Simulation summary

Task: estimate the r2SCAN result for K3ErOs2O9 (P-3m1).
Answer: energy above hull 0.0 meV/atom, states at Fermi level 0.27 per eV per atom, unenhanced Sommerfeld coefficient 9.4 mJ/(mol K²), density 6.94 g/cm³, net moment without 4f moments 0.00 μB per formula unit and formation energy with spin-orbit coupling -1.931 eV/atom

Q: What does r2SCAN give for Ca3La2Ir2 (C2/m)?
A: The energy above hull is 0.0 meV/atom, the cohesive energy is 4.54 eV/atom, the states at Fermi level is 0.40 per eV per atom, the unenhanced Sommerfeld coefficient is 6.58 mJ/(mol K²), the density is 6.19 g/cm³ and the formation energy with spin-orbit coupling is -0.468 eV/atom.

Task: estimate the r2SCAN result for CaAu3Si2 (C2/m).
Answer: energy above hull 52 meV/atom, cohesive energy 4.03 eV/atom, states at Fermi level 0.34 per eV per atom, unenhanced Sommerfeld coefficient 4.86 mJ/(mol K²), density 9.84 g/cm³ and formation energy with spin-orbit coupling -0.436 eV/atom

Q: What does r2SCAN give for Pt3Zn?
A: The volume change on forming from the elements is -2.00 %, the heat of formation is -140.64 kJ/mol, the energy above competing phases is -18.60 kJ/mol, the Young's modulus is 203.100 GPa, the bulk modulus is 235.0 GPa and the shear modulus is 74.9 GPa.

Task: estimate the PET-OMAD-S (machine-learned potential) result for GaAlO3 (R-3).
Answer: entropy at 298.15 K 68.50 J/(mol K)

Q: What does r2SCAN give for CaYNi2In4 (Amm2)?
A: The energy above hull is 22 meV/atom, the cohesive energy is 3.62 eV/atom, the states at Fermi level is 0.46 per eV per atom, the unenhanced Sommerfeld coefficient is 8.72 mJ/(mol K²) and the density is 7.00 g/cm³.

Q: What does r2SCAN give for BaCa2MgPd (P4/mmm)?
A: The energy above hull is 63 meV/atom, the cohesive energy is 2.71 eV/atom, the states at Fermi level is 0.53 per eV per atom, the unenhanced Sommerfeld coefficient is 6.25 mJ/(mol K²) and the density is 3.35 g/cm³.

Task: estimate the r2SCAN+rVV10 result for K4P3 (Cmcm).
Answer: energy above hull 6 meV/atom, cohesive energy 2.57 eV/atom, states at Fermi level 0.29 per eV per atom, unenhanced Sommerfeld coefficient 4.76 mJ/(mol K²) and density 2.02 g/cm³

Q: What does PBEsol+DMFT give for Zr4NiGaN2 (P-6m2) (+0.75% biaxial strain parallel to (0001))?
A: The electronic heat capacity coefficient γ is 18.848 mJ/(mol K²).

Q: What does r2SCAN give for Mg3AgAu (Pm-3m)?
A: The energy above hull is 48 meV/atom, the cohesive energy is 2.63 eV/atom, the states at Fermi level is 0.32 per eV per atom, the unenhanced Sommerfeld coefficient is 3.80 mJ/(mol K²), the density is 6.61 g/cm³ and the formation energy with spin-orbit coupling is -0.353 eV/atom.

Task: estimate the r2SCAN result for ScHf2AuN (P4/mmm).
Answer: energy above hull 54 meV/atom, cohesive energy 6.13 eV/atom, states at Fermi level 0.32 per eV per atom, unenhanced Sommerfeld coefficient 3.80 mJ/(mol K²), density 12.15 g/cm³ and formation energy with spin-orbit coupling -1.158 eV/atom

When CaF2 (Fm-3m) is measured, the density is 3.18 g/cm³ (natural), the bulk modulus is 83 GPa (fluorite) and the heat capacity is 67.03 J/(mol K) (fluorite, 298 K).
Q: What does r2SCAN give for fluorite CaF2?
A: The density at 300 K is 3.16 g/cm³, the static bulk modulus is 90 GPa, the bulk modulus at 0 K is 86 GPa, the bulk modulus at 300 K is 83 GPa, the heat capacity at constant pressure at 300 K is 67.5 J/(mol K) and the specific heat at 300 K is 0.865 J/(g K).

Q: What does r2SCAN give for ZnInAlS4 (I-4)?
A: The isochoric heat capacity (50 K) is 40.6 J/(mol K), the isochoric heat capacity (100 K) is 84.0 J/(mol K), the isochoric heat capacity (200 K) is 134.4 J/(mol K), the isochoric heat capacity (298 K) is 153.3 J/(mol K), the isochoric heat capacity (600 K) is 168.7 J/(mol K) and the isochoric heat capacity (1000 K) is 172.2 J/(mol K).

Task: estimate the r2SCAN result for velikite (Cu2HgSnS4).
Answer: isochoric heat capacity (50 K) 68.0 J/(mol K), isochoric heat capacity (100 K) 120.0 J/(mol K), isochoric heat capacity (200 K) 168.8 J/(mol K), isochoric heat capacity (298 K) 184.0 J/(mol K), isochoric heat capacity (600 K) 195.2 J/(mol K) and isochoric heat capacity (1000 K) 198.4 J/(mol K)

Task: estimate the r2SCAN result for LaMgAuP2 (P3m1).
Answer: vibrational entropy (50 K) 26.0 J/(mol K), vibrational entropy (100 K) 65.0 J/(mol K), vibrational entropy (200 K) 129.0 J/(mol K), vibrational entropy (298 K) 173.0 J/(mol K), vibrational entropy (600 K) 257.0 J/(mol K) and vibrational entropy (1000 K) 320.0 J/(mol K)

Task: estimate the r2SCAN result for MnP-type ZrTe (Pnma).
Answer: isochoric heat capacity (50 K) 17.2 J/(mol K), isochoric heat capacity (100 K) 35.6 J/(mol K), isochoric heat capacity (200 K) 45.6 J/(mol K), isochoric heat capacity (298 K) 47.8 J/(mol K), isochoric heat capacity (600 K) 49.4 J/(mol K) and isochoric heat capacity (1000 K) 49.8 J/(mol K)